Computed values

Calculations on H₄La₂Se (No. 166) with DFT-r2SCAN yield an average Bader charge of La of 1.87 e, an average Bader charge of H of -0.63 e and an average Bader charge of Se of -1.22 e. With DFT-r2SCAN, we obtain for Ti3CPN (P-3m1) an average Bader charge of Ti of 1.68 e, an average Bader charge of C of -1.90 e, an average Bader charge of P of -1.31 e and an average Bader charge of N of -1.84 e. With DFT-r2SCAN, we obtain for Ge₂NiSc (No. 71) an average Bader charge of Sc of 1.57 e, an average Bader charge of Ni of -0.63 e and an average Bader charge of Ge of -0.47 e. Calculations on Po₂SrTl₂ (No. 166) with r2SCAN+rVV10 yield an average Bader charge of Sr of 1.44 e, an average Bader charge of Tl of 0.33 e and an average Bader charge of Po of -1.05 e. Calculations on Cd₄MnTe₅ (No. 82) with r2SCAN+rVV10 yield an average Bader charge of Cd of 0.61 e, an average Bader charge of Mn of 0.98 e and an average Bader charge of Te of -0.68 e. With DFT-r2SCAN, we obtain for Ge₃Rh₄Sn (No. 6) an average Bader charge of Rh of -0.48 e, an average Bader charge of Sn of 0.72 e and an average Bader charge of Ge of 0.40 e. Calculations on Al₂Cu₂La (No. 139) with DFT-r2SCAN yield an average Bader charge of La of 1.49 e, an average Bader charge of Cu of -1.38 e and an average Bader charge of Al of 0.64 e. Calculations on C₃H₄EuN₄O₃ (No. 14) with r2SCAN+rVV10 yield an average Bader charge of Eu of 1.69 e, an average Bader charge of C of 2.01 e, an average Bader charge of O of -1.31 e, an average Bader charge of N of -1.42 e and an average Bader charge of H of 0.48 e. With DFT-r2SCAN, we obtain for BaCuLuSSe₂ (No. 63) an average Bader charge of Ba of 1.47 e, an average Bader charge of Lu of 1.93 e, an average Bader charge of Cu of 0.37 e, an average Bader charge of Se of -1.24 e and an average Bader charge of S of -1.28 e. Calculations on NiO2 (P63mc) with r2SCAN+U+rVV10 yield an average Bader charge of Ni of 1.54 e and an average Bader charge of O of -0.77 e. Calculations on MoNiP₂ (No. 194) with DFT-r2SCAN yield an average Bader charge of Mo of 0.91 e, an average Bader charge of Ni of 0.20 e and an average Bader charge of P of -0.56 e. With r2SCAN+rVV10, we obtain for Br₂C₂F₄ (No. 14) an average Bader charge of C of 1.34 e, an average Bader charge of Br of 0.00 e and an average Bader charge of F of -0.67 e. Calculations on CuO (No. 131) with DFT-r2SCAN yield an average Bader charge of Cu of 1.09 e and an average Bader charge of O of -1.09 e. Calculations on Al₂C₂Hf₃Ta (No. 156) with DFT-r2SCAN yield an average Bader charge of Hf of 1.54 e, an average Bader charge of Ta of 1.07 e, an average Bader charge of Al of -0.69 e and an average Bader charge of C of -2.16 e. With r2SCAN+rVV10, we obtain for CaMn₈S₁₆ (No. 164) an average Bader charge of Ca of 1.53 e, an average Bader charge of Mn of 1.35 e and an average Bader charge of S of -0.77 e. Calculations on C4H10O6Zn (C2/c) with r2SCAN+rVV10 yield an average Bader charge of Zn of 1.40 e, an average Bader charge of H of 0.31 e, an average Bader charge of C of 0.79 e and an average Bader charge of O of -1.27 e. Calculations on AuCl₂Cs₃ (No. 71) with r2SCAN+rVV10 yield an average Bader charge of Cs of 0.83 e, an average Bader charge of Au of -0.78 e and an average Bader charge of Cl of -0.85 e. Calculations on Ge₄Hf₂Ta₃ (No. 14) with DFT-r2SCAN yield an average Bader charge of Hf of 1.45 e, an average Bader charge of Ta of 0.81 e and an average Bader charge of Ge of -1.33 e. With DFT-r2SCAN, we obtain for ClH₃Mg₂O₃ (No. 62) an average Bader charge of Mg of 1.76 e, an average Bader charge of O of -1.47 e, an average Bader charge of H of 0.58 e and an average Bader charge of Cl of -0.85 e. Calculations on AuLa₆Zn₂ (No. 69) with DFT-r2SCAN yield an average Bader charge of La of 0.73 e, an average Bader charge of Au of -1.83 e and an average Bader charge of Zn of -1.27 e. With r2SCAN+rVV10, we obtain for CuGeSe₃ (No. 11) an average Bader charge of Cu of 0.54 e, an average Bader charge of Ge of 0.99 e and an average Bader charge of Se of -0.51 e. With r2SCAN+U, we obtain for La₂MgMoO₆ (No. 2) an average Bader charge of La of 2.13 e, an average Bader charge of Mg of 1.76 e, an average Bader charge of Mo of 2.30 e and an average Bader charge of O of -1.39 e. Calculations on Ir₂RuV₃ (No. 123) with DFT-r2SCAN yield an average Bader charge of V of 1.17 e, an average Bader charge of Ru of -1.06 e and an average Bader charge of Ir of -1.22 e. With DFT-r2SCAN, we obtain for B₂Cu₂Ni₅Si (No. 127) an average Bader charge of Ni of -0.11 e, an average Bader charge of Cu of 0.30 e, an average Bader charge of Si of 0.38 e and an average Bader charge of B of -0.22 e.